First-principles data

RhSBr (space group F-43m, No. 216); DFT (r2SCAN); density-of-states mass of conduction electrons: 0.97 m_0; Nc at 300 K: 2.4e+19 cm^-3; ΔE to next CB: 0.59 eV; valence-band hole effective mass: 2.7 m_0; hole DOS mass mdh: 10 m_0; valence band effective density of states Nv at 300 K: 8e+20 cm^-3
Ba3Ca2As2Te2 (space group R-3m); hybrid DFT (HSE06); calculated band gap: 2.12 eV
NbVW (space group P4/nmm); AM05; mean atomic volume: 15.3 Å^3/atom
Pb4LuSb3O13 (space group R3m, No. 160); DFT (r2SCAN); Lu 4f PDOS per atom integrated over occupied states: 14; centroid of the occupied Lu 4f PDOS (E_VBM = 0): -1.43 eV; Sb 5s PDOS per atom integrated over occupied states: 0.7; centroid of the occupied Sb 5s PDOS (E_VBM = 0): -8.22 eV; Sb 5p PDOS per atom integrated over occupied states: 1.1; centroid of the occupied Sb 5p PDOS (E_VBM = 0): -4.81 eV
NbRh2Pd (space group P4/mmm, No. 123); DFT (r2SCAN); Im ε_inter at ħω = 3 eV: 36; Im ε_inter at ħω = 5 eV: 7.2
Li2Ac3Tl4 (space group C2/m); DFT (r2SCAN); unscreened plasma frequency: 2.44 eV; √⟨v_F²⟩: 3.95 ×10⁵ m/s; resistivity–mean free path product (ρλ): 35.8 ×10⁻¹⁶ Ω m²; smallest principal plasma frequency: 2.21 eV; max. plasma freq.: 2.75 eV; product of bulk resistivity and mean free path (ρ0λ) along the optimal axis: 29.5 ×10⁻¹⁶ Ω m²
Zr3Au2Zn4 (space group C2/m, No. 12); DFT (r2SCAN); shortest Zn–Zn bond length: 2.54 Å; minimum gold–zinc bond distance d_min: 2.62 Å; minimum zirconium–zinc bond distance d_min: 2.92 Å
Ba2SrWO6 (space group R-3); DFT (r2SCAN); electron Fröhlich coupling constant: 3.23; polaronic binding energy of a conduction electron: 190 meV; electron polaron mass: 1.9 m_0; effective longitudinal optical phonon frequency: 56 meV
TiNb3C4 (space group Cmmm, No. 65); DFT (r2SCAN); r2SCAN pairing gap variation over the Fermi surface, with spin-orbit correction if any: 33 %; clean-limit London penetration depth: 41 nm; clean-limit coherence length (r2SCAN, with any SOC correction): 49 nm; electron–phonon coupling constant times mean square phonon energy (r2SCAN, including any spin–orbit correction): 1387 meV²; logarithmic moment ω_log of the Eliashberg spectral function at the r2SCAN level, after any spin-orbit correction: 30.5 meV
ordered Rb1.5Li0.5MgCl4 (space group P-3m1, No. 164); r2SCAN+rVV10; average electron effective mass: 0.45 m_0
Co3Al2Si (space group P4/mmm), (001) surface, ending in half a plane of Si over Co; DFT (r2SCAN); surface relaxation Δz of the outer Si atoms (relative to the slab center, outward positive): -0.29 Å
AgAl(SeO3)2 (space group Pna21); DFT (r2SCAN); Ag 4d PDOS per atom integrated over occupied states: 9.9; centroid of the occupied Ag 4d PDOS (E_VBM = 0): -1.60 eV; Al 3p PDOS per atom integrated over occupied states: 0.8; centroid of the occupied Al 3p PDOS (E_VBM = 0): -5.58 eV; Se 4p PDOS per atom integrated over occupied states: 2.1; centroid of the occupied Se 4p PDOS (E_VBM = 0): -5.64 eV